DFT results

When Cs2PmUSe4 [P2/m] is calculated with r²SCAN+rVV10 (remark: 4f levels left out), the net moment without 4f moments is 3 μB per formula unit, the magnetisation without 4f moments is 0.13 T and the spin polarisation at Fermi level percent without 4f moments is 98.
We ran r²SCAN+U shifted to the HSE06 gap on Cr8O21 [#2] and found that its refractive index at 589 nm (at 34° from b) is 2.35, its refractive index at 589 nm (at 24° from c) is 2.41 and its refractive index at 589 nm (at 15° from a) is 2.44.
We ran r²SCAN with HSE06 band edges on hydrogen at an interstitial site in CaY2S4 [#62] (under the most favorable growth conditions for the defect) and found that its formation energy with Fermi level in mid gap is 1.17 eV.
When ZnIn2S4 ((III)a layered polytype, R3m) is measured, the density is 4.42 g/cm³. When hexagonal zinc thioindate [#164] is calculated with r²SCAN+rVV10, the shear modulus is 16.4 GPa, the Young's modulus is 43.1 GPa, the Poisson ratio is 0.32, the density is 4.34 g/cm³, the hydrostatic bulk modulus is 33.6 GPa and the universal anisotropy index is 3.0.
When the (0001) surface of CsTa(BO3)2 [R-3m] is calculated with r2SCAN, the surface ionization energy is 4.2 eV.
When a (0001) slab of Ti4C3N [#166] (terminated by a half layer of N over Ti) is calculated with r2SCAN, the outer atoms move out from slab middle (N) is -0.27 Å.
We ran r2SCAN on Sr8Mg2Ag [#12] and found that its volume is 44 Å³ per atom.
When a (1 0 0) slab of Co2VSn [#225] (terminated by 2 Co over VSn) is calculated with r2SCAN, the work function is 4.3 eV.